r2SCAN shifted to the HSE06 gap gives Rb₂KNpF₆ in P2₁/c, #14 a refractive index at long wavelengths of 1.46, an electronic permittivity of 2.13, a refractive index at 589 nm of 1.47, a birefringence at long wavelengths of 0.026, a birefringence at 589 nm of 0.033 and an onset of direct absorption at 1 per μm of 4.56 eV.